Sr₆CdZr(BO₃)₆ (R3̄); r2SCAN meta-GGA; electron effective mass m*: 1.50 m_0
Pb(SeH)Br (C2/m); r²SCAN+rVV10; electron effective mass m*: 0.56 m_0